We ran DFT (r2SCAN) on Mo3Rh3Pt2 in Pmmm and found that its abs. cross section per particle volume (small sphere in water, 400–700 nm) is 7.5 μm²/μm³ and its abs. cross section per particle volume (small sphere in water, 700–1350 nm) is 2.4 μm²/μm³. When ZrTa$_2$Si in Cmcm, orthorhombic is calculated with DFT (r2SCAN), the abs. cross section per particle volume (small sphere in water, 400–700 nm) is 14 μm²/μm³ and the abs. cross section per particle volume (small sphere in water, 700–1350 nm) is 4.6 μm²/μm³. When SrSc$_2$Ni$_3$ in P4/mmm, tetragonal is calculated with DFT (r2SCAN), the abs. cross section per particle volume (small sphere in water, 400–700 nm) is 24 μm²/μm³ and the abs. cross section per particle volume (small sphere in water, 700–1350 nm) is 6.8 μm²/μm³. When ScCoRuP$_2$ in I$\bar{4}$m2, tetragonal is calculated with DFT (r2SCAN), the abs. cross section per particle volume (small sphere in water, 400–700 nm) is 16 μm²/μm³ and the abs. cross section per particle volume (small sphere in water, 700–1350 nm) is 5.6 μm²/μm³. We ran DFT (r2SCAN) on Ti4Ir5Cu in P4/mmm and found that its abs. cross section per particle volume (small sphere in water, 400–700 nm) is 7.6 μm²/μm³ and its abs. cross section per particle volume (small sphere in water, 700–1350 nm) is 4.9 μm²/μm³. We ran DFT (r2SCAN) on NdRuGe in P4/nmm, tetragonal and found that its abs. cross section per particle volume (small sphere in water, 400–700 nm) is 15 μm²/μm³ and its abs. cross section per particle volume (small sphere in water, 700–1350 nm) is 6.8 μm²/μm³. We ran DFT (r2SCAN) on Zr$_6$SnTe in Pm$\bar{3}$, cubic and found that its abs. cross section per particle volume (small sphere in water, 400–700 nm) is 16 μm²/μm³ and its abs. cross section per particle volume (small sphere in water, 700–1350 nm) is 5.3 μm²/μm³. We ran DFT (r2SCAN) on BaAu$_3$Ga$_2$ in Cmcm, orthorhombic and found that its abs. cross section per particle volume (small sphere in water, 400–700 nm) is 19 μm²/μm³ and its abs. cross section per particle volume (small sphere in water, 700–1350 nm) is 5.5 μm²/μm³. When TaO$_2$ (tantalum dioxide) in I4$_1$/amd, tetragonal is calculated with DFT (r2SCAN), the abs. cross section per particle volume (small sphere in water, 400–700 nm) is 49 μm²/μm³ and the abs. cross section per particle volume (small sphere in water, 700–1350 nm) is 1.8 μm²/μm³. We ran DFT (r2SCAN) on YTiN2 in R-3m and found that its abs. cross section per particle volume (small sphere in water, 400–700 nm) is 20 μm²/μm³ and its abs. cross section per particle volume (small sphere in water, 700–1350 nm) is 19 μm²/μm³. We ran DFT (r2SCAN) on ScPd$_7$As$_2$ in I4/mmm, tetragonal and found that its abs. cross section per particle volume (small sphere in water, 400–700 nm) is 15 μm²/μm³ and its abs. cross section per particle volume (small sphere in water, 700–1350 nm) is 4.4 μm²/μm³. We ran DFT (r2SCAN) on Sc4NiRh3 in P4/mmm and found that its abs. cross section per particle volume (small sphere in water, 400–700 nm) is 22 μm²/μm³ and its abs. cross section per particle volume (small sphere in water, 700–1350 nm) is 6.2 μm²/μm³.